Calculated properties

crystal & symmetry & theory & result \\
\hline
Ag$_{5}$In$_{3}$O$_{4}$ & Cm & PBEsol & unit-cell volume 443.8 Å³; number of atoms in the cell 24; volume per atom 18.49 Å³ \\
AsNiO$_{4}$Tl & C2/c & PBE+U & conventional cell volume (56 atoms) 921.8 Å³; volume per atom 16.46 Å³ \\
rock-salt AgCl & Fm-3m & r2SCAN+D3(BJ) & unit cell volume 167.0 Å³; number of formula units Z 4 \\
HfZrO$_{4}$ (HZO) & Pban & PBEsol & volume of the conventional unit cell 131.3 Å³; number of atoms in the cell 12; volume per atom 10.95 Å³ \\
AlAsSZn & R3m & HSE06 & unit-cell volume (hexagonal axes) 258.0 Å³; number of atoms in the cell 12 \\
In$_{2}$NP & R3m & PBE+D3(BJ) & volume of the conventional unit cell (hexagonal axes, Z = 3) 247.4 Å³ \\
CuGaTe2 & R3m & r2SCAN & unit cell volume (hexagonal axes) 330.2 Å³; number of atoms in the cell 12; volume per atom 27.52 Å³ \\
Hg2SnTeSSe & P2_1 & PET-MAD-S 1.6 (machine-learned potential) & unit cell volume 383.8 Å³; number of formula units Z 2; volume per atom 31.98 Å³ \\
CN$_{2}$Ta$_{2}$W & Amm2 & PET-OMAD-S (machine-learned potential) & unit cell volume (Z = 2) 135.0 Å³ \\
Mg$_{3}$S$_{2}$Se$_{3}$TeZn$_{3}$ & P31m & LDA & unit cell volume (Z = 1) 285.4 Å³ \\
GaN$_{7}$Sc$_{3}$Y$_{3}$ & R3m & PET-OMat-S (machine-learned potential) & cell volume (hexagonal axes) 530.3 Å³; number of formula units Z 3 \\
KAuF$_{6}$ (potassium hexafluoroaurate) & R$\bar{3}$m & MACE-MPA-0 (machine-learned potential) & unit cell volume (hexagonal axes, Z = 3) 438.9 Å³ \\
AlGeLiSe$_{4}$ & I$\bar{4}$ & r2SCAN & unit cell volume (Z = 2) 348.6 Å³; volume per atom 24.90 Å³ \\
inverse perovskite Ba$_{3}$OPb & Pm$\bar{3}$m & r2SCAN+rVV10 & cell volume V (Z = 1) 162.2 Å³ \\
RbAgPo & Pnma & r2SCAN+rVV10 & unit cell volume 385.0 Å³; number of formula units Z 4 \\
Ti & Fd-3m & SevenNet-l3i5 (machine-learned potential) & conventional cell volume (24 atoms) 424.7 Å³ \\
PtTe$_{3}$ & Ia$\bar{3}$d & r2SCAN+rVV10 & conventional cell volume 1642 Å³; number of formula units Z 16; volume per atom 25.66 Å³ \\
CsCu$_{2}$O$_{4}$Rb & Amm2 & PBEsol & conventional cell volume 328.1 Å³; number of atoms in the cell 16; volume per atom 20.51 Å³ \\
galena (lead sulfide) & - & PBE & conventional cell volume 216.7 Å³; number of atoms in the cell 8; volume per atom 27.08 Å³ \\
AlCu$_{2}$ & P2$_{1}$/m & PBEsol & cell volume (Z = 2) 74.31 Å³ \\
CdHfZn$_{4}$ & P6/mmm & LDA & unit cell volume (Z = 1) 94.20 Å³ \\
FeGa$_{8}$Ho$_{2}$ & P4/mmm & r2SCAN & cell volume 194.9 Å³; number of atoms in the cell 11 \\
Ag$_{2}$KSe$_{4}$Ta & Ama2 & r2SCAN+rVV10 & volume of the conventional unit cell 933.8 Å³; number of atoms in the cell 32; volume per atom 29.18 Å³ \\
CaF2-type Ga$_{2}$Pt & - & PBEsol & cell volume V (12 atoms) 207.7 Å³ \\